C8 Pb1 Si7 (P3m1) was studied in PET-MAD-S 1.6 (machine-learned potential), where its cell volume V (16 atoms) equals 180.6 Å³.

Al3 Li3 Mg1 Mn1 O8 (R3̄m) was studied in r²SCAN+U, where its cell volume V (hexagonal axes, Z = 3) equals 418.6 Å³ and its volume per atom equals 8.720 Å³.

Within GGA-PBEsol, sellaite (magnesium difluoride) is found to have a cell volume V (6 atoms) of 65.37 Å³.

Hg1 Li1 Rb1 Te2 (I4̄m2) was studied in SCAN, where its cell volume V equals 318.7 Å³ and its number of formula units Z equals 2.

Pt1 Sr1 Zn4 (P6̄m2) was studied in r²SCAN, where its cell volume V (Z = 1) equals 109.7 Å³ and its volume per atom equals 18.29 Å³.

Within TPSS, As2 Ba1 (P6/mmm) is found to have a cell volume V of 85.69 Å³, a number of formula units Z of 1 and a volume per atom of 28.56 Å³.

rock-salt scandium(III) nitride (Fm3̄m) was studied in PET-MAD-S 1.6 (machine-learned potential), where its cell volume V (8 atoms) equals 89.83 Å³.

ErSBr (Pmmn) was studied in r²SCAN+D3(BJ), where its cell volume V (Z = 2) equals 171.4 Å³ and its volume per atom equals 28.57 Å³.

Hg1 Pb6 Se7 (I4/mmm) was studied in SevenNet-0 (machine-learned potential), where its cell volume V equals 826.6 Å³ and its number of formula units Z equals 2.

C₂H₇N₃O₂ (P1̄) was studied in HSE06+D3(BJ), where its cell volume V (Z = 2) equals 219.7 Å³.

Within HSE06+D3(BJ), Re2 S7 Se1 Ta2 (P3m1) (remark: doubtful) is found to have a cell volume V of 213.5 Å³ and a number of formula units Z of 1.

Within GFN1-xTB (tight binding), Ga2PAs (P-4m2) is found to have a cell volume V of 186.0 Å³ and a number of atoms in the cell of 8.

AgYS2 (Amm2) was studied in PET-OMat-S (machine-learned potential), where its cell volume V equals 741.8 Å³ and its number of formula units Z equals 8.

Al1 Ca1 Ge1 (P6̄m2) was studied in r²SCAN, where its cell volume V (3 atoms) equals 68.68 Å³.

Sb1 Se3 (C2) was studied in r²SCAN+rVV10, where its cell volume V equals 4219 Å³ and its number of formula units Z equals 40.

In2 La1 Sc2 Y1 Zn2 (P4̄m2) was studied in HSE, where its cell volume V equals 193.4 Å³ and its number of atoms in the cell equals 8.